According to r²SCANh, Li2NiO2F (space group C2/m) has a calculated smallest direct gap of 2.02 eV, a mass per unit volume of 4.20 g/cm³ and a formation energy ΔEcp relative to the most competing phases of 3 meV per atom. At the GW (G0W0 from r²SCAN) level, MgMn2O4 (space group I41/amd) shows a calculated smallest direct gap of 2.87 eV, a calculated Eg (with SOC) of 2.79 eV, a spectral weight of the quasiparticle peak at the VBM of 0.71 and a spectral weight of the quasiparticle peak at the CBM of 0.71.